Task: estimate the Boltzmann equation in PET-OMat, on a structure that the potential relaxed and DFT didn't result for Ca₂CoTeO₆ (P2₁/c, no. 14) (temperature: 300) (remark: without scattering by spins).
Answer: mean phonon thermal conductivity κph at 300 K from the Peierls-Boltzmann equation with a learned interatomic potential 3.68 W m-1 K-1, highest principal lattice thermal conductivity at 300 K from the Peierls–Boltzmann equation with a machine-learned force field 3.96 W m-1 K-1, smallest eigenvalue of κ_lat (ML potential, phonon BTE, T = 300 K) 3.43 W m-1 K-1, ratio of largest to smallest principal lattice thermal conductivity at 300 K from the phonon Boltzmann equation with a machine-learnt potential 1.16, directionally averaged lattice thermal conductivity κL of the isotopically pure crystal at 300 K from the phonon BTE with an ML potential 3.70 W m-1 K-1 and aa component of the lattice thermal conductivity tensor at 300 K (phonon Boltzmann equation, ML interatomic potential) 3.90 W m-1 K-1

Task: estimate the Boltzmann equation in PET-OMAD, on a structure that the potential relaxed and DFT didn't result for Cd₂AsI (I-42d, no. 122) (temperature: 300).
Answer: mean phonon thermal conductivity κph at 300 K from the Peierls-Boltzmann equation with a learned interatomic potential 0.75 W m-1 K-1, highest principal lattice thermal conductivity at 300 K from the Peierls–Boltzmann equation with a machine-learned force field 0.76 W m-1 K-1, smallest eigenvalue of κ_lat (ML potential, phonon BTE, T = 300 K) 0.71 W m-1 K-1, ratio of largest to smallest principal lattice thermal conductivity at 300 K from the phonon Boltzmann equation with a machine-learnt potential 1.07, directionally averaged lattice thermal conductivity κL of the isotopically pure crystal at 300 K from the phonon BTE with an ML potential 0.75 W m-1 K-1 and MLIP-predicted mean relative line width of the phonon modes at 300 K from the Peierls-Boltzmann equation 6.97 %

Task: estimate the Boltzmann equation in PET-MAD, on a structure that the potential relaxed and DFT didn't result for CsHgGaTe₃ (C2/c, no. 15) (temperature: 300).
Answer: mean phonon thermal conductivity κph at 300 K from the Peierls-Boltzmann equation with a learned interatomic potential 0.35 W m-1 K-1, highest principal lattice thermal conductivity at 300 K from the Peierls–Boltzmann equation with a machine-learned force field 0.42 W m-1 K-1, smallest eigenvalue of κ_lat (ML potential, phonon BTE, T = 300 K) 0.22 W m-1 K-1, ratio of largest to smallest principal lattice thermal conductivity at 300 K from the phonon Boltzmann equation with a machine-learnt potential 1.88, directionally averaged lattice thermal conductivity κL of the isotopically pure crystal at 300 K from the phonon BTE with an ML potential 0.36 W m-1 K-1 and MLIP-predicted mean relative line width of the phonon modes at 300 K from the Peierls-Boltzmann equation 4.95 %

Task: estimate the Boltzmann equation in PET-MAD, on a structure that the potential relaxed and DFT didn't result for Na₆ZnO₄ (P6₃mc, no. 186) (temperature: 300).
Answer: mean phonon thermal conductivity κph at 300 K from the Peierls-Boltzmann equation with a learned interatomic potential 2.57 W m-1 K-1, highest principal lattice thermal conductivity at 300 K from the Peierls–Boltzmann equation with a machine-learned force field 2.82 W m-1 K-1, smallest eigenvalue of κ_lat (ML potential, phonon BTE, T = 300 K) 2.44 W m-1 K-1, ratio of largest to smallest principal lattice thermal conductivity at 300 K from the phonon Boltzmann equation with a machine-learnt potential 1.15, directionally averaged lattice thermal conductivity κL of the isotopically pure crystal at 300 K from the phonon BTE with an ML potential 2.58 W m-1 K-1 and MLIP-predicted mean relative line width of the phonon modes at 300 K from the Peierls-Boltzmann equation 4.90 %